r2SCAN gives the cadmium mercury zinc telluride CdHgZn2Te4 in Cm, no. 8 (uniaxial [100] strain of -1%) a volume of 32 Å³ per atom.
r2SCAN predicts that the calcium palladium arsenide Ca2Pd3As3 in Immm, no. 71 has a states at the Fermi level per eV per atom of its element (Ca 3d) of 0.17, a states at the Fermi level per eV per atom of its element (Pd 4d) of 0.31, a states at the Fermi level per eV per atom of its element (As 4s) of 0.025 and a states at the Fermi level per eV per atom of its element (As 4p) of 0.36.
r2SCAN predicts that ordered Mg0.75Zn0.25Se in Amm2, no. 38 (+2% (010) biaxial strain) (remark: without LO-TO splitting) has a highest zone-center phonon of 306 cm⁻¹.
r2SCAN+rVV10 predicts that Na3Np2PuSe6 in C2/m has an electron density of states mass of 6.9 m_e, an effective density of conduction states at 300 K of 4.5e+20 per cm³, a distance to the next conduction band of its spin of 0.00 eV, a distance to the conduction bottom of the other spin of 0.80 eV, a hole mass of 1.7 m_e and a hole density of states mass of 2.7 m_e.
PBEsol predicts that the zinc chromium fluoride ZnCrF6 in R-3, no. 148 (uniaxial strain ∥ [0001]: +2.4%, transverse dimensions constant) has a calculated band gap of 0.0 eV.
revTPSS predicts that rutile RuO2 has a magnetic moment of 0.0 μB per atom.
GFN1-xTB (tight binding) predicts that GaAl3SbAs3 in R3m, no. 160 (uniaxial strain ∥ [1-100]: -3.6%, transverse dimensions constant) has a lowest optical phonon at the zone centre (negative if imaginary) of 11.91 cm⁻¹.
r2SCAN+rVV10 predicts that the V-Bi compound VBi in Pmma, no. 51 has a magnetic moment of 0.0 μB per atom.
r2SCAN+rVV10 predicts that the francium sodium neodymium bromide Fr2NaNdBr6 in Fm-3m, no. 225 (remark: 4f levels left out) has a calculated band gap of 4.6 eV.
PET-OMat-S+D3(BJ) (machine-learned potential) gives K3RbAg2Bi2 in Pm a lowest optical phonon at the zone centre (negative if imaginary) of 43.59 cm⁻¹.
r2SCAN+rVV10 predicts that Ba3NI3 in C2/m, no. 12 has a field gradient Vzz (N) of 1.50 ×10²¹ V/m², a field gradient's asymmetry (N) of 0.18, a quadrupole coupling size (N) of 0.741 MHz and a highest NQR line (N) of 0.588 MHz.
r2SCAN+rVV10 gives X2-Sc2SiO5 a calculated band gap of 5.1 eV.
r2SCAN predicts that anti-CdI2-type Ti2O (for T = 300 K) (remark: metallic, and in good metals electrons carry most of the heat; the lattice part leaves out scattering by electrons, so may be too high) has an electronic thermal conductivity by Wiedemann Franz at 300 K of 38 W/(m K), a lattice thermal conductivity of 42 W/(m K), an isotopically pure lattice thermal conductivity of 47 W/(m K), a lattice thermal conductivity in 100 nm grains of 27 W/(m K), a lattice thermal diffusivity of 15 mm²/s, an isochoric heat capacity of 2.82 MJ/(m³ K) and a heat capacity weighted anharmonic linewidth percent of frequency of 0.50.
r2SCAN+rVV10 shifted to the HSE06 gap gives AuSCl in P-1, no. 2 a calculated onset above band gap of 0.28 eV, an onset of direct absorption at 10 per μm of 1.65 eV, a direct absorption at 589 nm of 27 per μm and an efficiency of an ideal solar cell 0.5 μm thick by direct absorption of 24.0 %.
r2SCAN+rVV10 with dielectric-dependent hybrid r2SCAN band edges gives tetragonal HgCdTe2(100) [zincblende (110)] with a chalcopyrite silver indium telluride (110) overlayer, fit 2 (remark: not checked against measurements) a valence offset (film less substrate) of 0.02 eV and a conduction offset (film less substrate) of 0.45 eV.
Boltzmann equation in r2SCAN gives the strontium oxide SrO3 in Aea2, no. 41 a share of the lattice thermal conductivity that is tunnelling between modes in r2SCAN at 300 K of 11.35 %, a ratio of the best direction's lattice thermal conductivity to the worst's at 300 K by the Boltzmann equation in r2SCAN of 1.15, a lattice thermal conductivity in its worst direction at 300 K by the Boltzmann equation in r2SCAN of 2.26 W/(m K), a mean width of the phonons, as a share of their frequency, in r2SCAN at 300 K of 7.5 % and a mean lattice thermal conductivity at 300 K by the Boltzmann equation in r2SCAN of 2.47 W/(m K).